Ba-Mg-Ag compound BaMg₄Ag₂ (space group R3̄m, rhombohedral)
functional: DFT (r2SCAN)
energy above hull (E_hull): 44 meV per atom
cohesive energy of the solid: 2.24 eV per atom
DOS(EF): 0.48 per eV per atom
Sommerfeld constant without mass enhancement: 7.98 mJ/(mol K²)
ρ: 4.09 g/cm³

NaZnBe₂F₈ (sodium zinc beryllium fluoride) (space group C2/m, monoclinic)
functional: DFT (r2SCAN)
energy above hull (E_hull): 65 meV per atom
cohesive energy of the solid: 4.29 eV per atom
DOS(EF): 0.34 per eV per atom
Sommerfeld constant without mass enhancement: 9.6 mJ/(mol K²)
ρ: 3.07 g/cm³